compound	symmetry	system	method	remark	result
orthorhombic lanthanum indate	Pnma	In-on-La antisite	r²SCAN with HSE06 band edges	-	zero-phonon line energy E_ZPL for capture of a hole by the defect with charge -2 3.39 eV; d_FC (hole capture, initial charge state -2) 0.97 eV; average phonon energy for hole capture in charge state -2 48 meV; lower bound to the Huang-Rhys S factor for hole capture at a centre in charge state -2 20.0; classical barrier height E_b for nonradiative h⁺ capture at q = -2 1.51 eV; vertical emission energy for radiative hole capture by the -2 state 2.42 eV
antimony thiophosphate	P1̄	Sb self-interstitial	r²SCAN+rVV10 with HSE06 band edges	further charges may be stable	zero-phonon line energy E_ZPL for capture of a hole by the defect with charge -1 1.45 eV; d_FC (hole capture, initial charge state -1) 0.45 eV; vertical emission energy for radiative hole capture by the -1 state 0.99 eV; FWHM at 300 K of the luminescence from hole capture by a centre of charge -1 0.38 eV
Au₃Bi₄Y₃	I4̄3d	Bi-site vacancy	r²SCAN+rVV10 with HSE06 band edges	-	zero-phonon line energy E_ZPL for capture of a hole by the defect with charge 0 0.48 eV; d_FC (hole capture, initial charge state 0) 0.06 eV; vertical emission energy for radiative hole capture by the 0 state 0.42 eV; FWHM at 300 K of the luminescence from hole capture by a centre of charge 0 0.13 eV
La₃S₆Sb	Cmc2₁	Sb-on-La antisite, site multiplicity 8, Wyckoff letter b, coordinates 0.19, 0.4, 0.08	r²SCAN+rVV10 with HSE06 band edges	further charges may be stable	E_ZPL (electron capture, initial charge +1) 1.70 eV; Franck-Condon shift d_FC for capture of an electron by a center of charge +1 0.41 eV; mean phonon energy ħω for electron capture at q = +1 32 meV; lower bound on the Huang–Rhys factor S for electron capture in charge state +1 12.8; classical barrier for nonradiative electron capture in the +1 charge state 1.01 eV; vertical emission energy for radiative electron capture by the +1 state 1.29 eV
monoclinic zirconia	-	N-on-O substitution, atomic position 4e: 0.05, 0.76, 0.02	r²SCAN with HSE06 band edges	further charges may be stable	E_ZPL (electron capture, initial charge 0) 3.75 eV; Franck-Condon shift d_FC for capture of an electron by a center of charge 0 1.15 eV; mean phonon energy ħω for electron capture at q = 0 56 meV; lower bound on the Huang–Rhys factor S for electron capture in charge state 0 20.4; vertical emission energy for radiative electron capture by the 0 state 2.60 eV
BrCuO₂Sr₂	R3̄m	Cu-on-Sr antisite	r²SCAN with HSE06 band edges	-	E_ZPL (electron capture, initial charge 0) 2.37 eV; Franck-Condon shift d_FC for capture of an electron by a center of charge 0 1.07 eV; mean phonon energy ħω for electron capture at q = 0 33 meV; classical barrier for nonradiative electron capture in the 0 charge state 0.40 eV; vertical emission energy for radiative electron capture by the 0 state 1.31 eV; spectral width of the emission at T = 300 K (e⁻ capture, initial q = 0) 0.59 eV
2H-tungsten diselenide	-	Ru interstitial	r²SCAN+rVV10 with HSE06 band edges	-	zero-phonon line energy E_ZPL for capture of a hole by the defect with charge -1 0.90 eV; d_FC (hole capture, initial charge state -1) 0.10 eV; average phonon energy for hole capture in charge state -1 26 meV; lower bound to the Huang-Rhys S factor for hole capture at a centre in charge state -1 3.9; classical barrier height E_b for nonradiative h⁺ capture at q = -1 1.57 eV; vertical emission energy for radiative hole capture by the -1 state 0.80 eV
Al₂Ru₃Si₃	P1̄	Ru-on-Al antisite, 2i site at (0.05, 0.64, 0.27)	r²SCAN with HSE06 band edges	-	E_ZPL (electron capture, initial charge -1) 0.43 eV; Franck-Condon shift d_FC for capture of an electron by a center of charge -1 0.27 eV; mean phonon energy ħω for electron capture at q = -1 21 meV; classical barrier for nonradiative electron capture in the -1 charge state 0.02 eV
BiCoZr	F4̄3m	Zr-site vacancy	r²SCAN with HSE06 band edges	further charges may be stable	E_ZPL (electron capture, initial charge 0) 0.73 eV; Franck-Condon shift d_FC for capture of an electron by a center of charge 0 0.14 eV; mean phonon energy ħω for electron capture at q = 0 21 meV; lower bound on the Huang–Rhys factor S for electron capture in charge state 0 7.0; classical barrier for nonradiative electron capture in the 0 charge state 0.61 eV; vertical emission energy for radiative electron capture by the 0 state 0.59 eV
Ga₂SbSe₄	P4/nnc	Se-site vacancy	r²SCAN+rVV10 with HSE06 band edges	-	zero-phonon line energy E_ZPL for capture of a hole by the defect with charge -2 1.27 eV; d_FC (hole capture, initial charge state -2) 0.48 eV; average phonon energy for hole capture in charge state -2 15 meV; lower bound to the Huang-Rhys S factor for hole capture at a centre in charge state -2 32.6; classical barrier height E_b for nonradiative h⁺ capture at q = -2 0.32 eV; vertical emission energy for radiative hole capture by the -2 state 0.79 eV
BaThBr6	Pmma	interstitial Br	r²SCAN+rVV10 with HSE06 band edges	-	E_ZPL (electron capture, initial charge 0) 2.63 eV; Franck-Condon shift d_FC for capture of an electron by a center of charge 0 0.95 eV; mean phonon energy ħω for electron capture at q = 0 23 meV; lower bound on the Huang–Rhys factor S for electron capture in charge state 0 40.6; classical barrier for nonradiative electron capture in the 0 charge state 0.75 eV; vertical emission energy for radiative electron capture by the 0 state 1.68 eV
AuBaLaSe₂Te	Cmcm	Se-site vacancy	r²SCAN+rVV10 with HSE06 band edges	further charges may be stable	E_ZPL (electron capture, initial charge +2) 1.40 eV; Franck-Condon shift d_FC for capture of an electron by a center of charge +2 0.78 eV; mean phonon energy ħω for electron capture at q = +2 8 meV; lower bound on the Huang–Rhys factor S for electron capture in charge state +2 97.7; classical barrier for nonradiative electron capture in the +2 charge state 0.12 eV; vertical emission energy for radiative electron capture by the +2 state 0.61 eV
AsLiSe₂	Cc	As-site vacancy	r²SCAN with HSE06 band edges	-	zero-phonon line energy E_ZPL for capture of a hole by the defect with charge 0 0.80 eV; d_FC (hole capture, initial charge state 0) 0.36 eV; average phonon energy for hole capture in charge state 0 14 meV; lower bound to the Huang-Rhys S factor for hole capture at a centre in charge state 0 25.3; classical barrier height E_b for nonradiative h⁺ capture at q = 0 0.14 eV; vertical emission energy for radiative hole capture by the 0 state 0.45 eV
C₇H₇NO₆Sr	P1̄	N-site vacancy	r²SCAN+rVV10 with HSE06 band edges	-	zero-phonon line energy E_ZPL for capture of a hole by the defect with charge -1 2.89 eV; d_FC (hole capture, initial charge state -1) 0.66 eV; average phonon energy for hole capture in charge state -1 137 meV; vertical emission energy for radiative hole capture by the -1 state 2.23 eV; FWHM at 300 K of the luminescence from hole capture by a centre of charge -1 0.72 eV
barium digermanate	Cmce	K-on-Ba substitution	r²SCAN with HSE06 band edges	further charges may be stable	E_ZPL (electron capture, initial charge 0) 2.78 eV; Franck-Condon shift d_FC for capture of an electron by a center of charge 0 1.28 eV; mean phonon energy ħω for electron capture at q = 0 54 meV; lower bound on the Huang–Rhys factor S for electron capture in charge state 0 23.5; classical barrier for nonradiative electron capture in the 0 charge state 0.44 eV; vertical emission energy for radiative electron capture by the 0 state 1.50 eV
ordered Hf₀.₅Zr₀.₅O₂	P2₁	Y-on-Hf substitution	r²SCAN with HSE06 band edges	-	E_ZPL (electron capture, initial charge 0) 4.88 eV; mean phonon energy ħω for electron capture at q = 0 52 meV; lower bound on the Huang–Rhys factor S for electron capture in charge state 0 21.5; classical barrier for nonradiative electron capture in the 0 charge state 3.15 eV; vertical emission energy for radiative electron capture by the 0 state 3.76 eV